Computed values

formula & symmetry & functional & result \\
\hline
CsLaP4O12 & P21 & r²SCAN & position of the strongest Raman peak 1178 cm-1; percentage of the total Raman spectral area in the strongest line 18; Raman scattering efficiency of the most intense mode 34 ×10⁻⁹ per cm per sr; total Raman efficiency S$_{tot}$ 190 ×10⁻⁹ per cm per sr; ⟨ε$_{∞}$⟩ 2.43 \\
monoclinic InO$_{6}$Sr$_{2}$W & P2$_{1}$/c & r²SCAN+U & effective mass of holes at 14° to the bc-plane normal 2.7 m₀; hole effective mass along b 4.0 m₀; hole effective mass m$_{h}$* at 14° from [001] 11 m₀ \\